Calculated properties

hexagonal MoSe2(0001) covered by rhombohedral KHoS2(10-14) was studied in r2SCAN+rVV10 with HSE06 band edges (remark: 4f levels left out), where its valence-band offset (KHoS2 minus MoSe2) equals -0.222 eV and its conduction-band offset (KHoS2 minus MoSe2) equals 1.56 eV.